orthorhombic F11 Fe1 Sn2 (space group No. 72), 119Sn nuclear gamma resonance (NGR) spectrum; DFT (r2SCAN); Sn IS vs. CaSnO3 or SnO2 -0.44 mm/s; tin quadrupole splitting Δ -0.36 mm/s; V_zz(Sn) 4.30 ×10²¹ V/m²; electric field gradient asymmetry η at the tin nucleus 0.11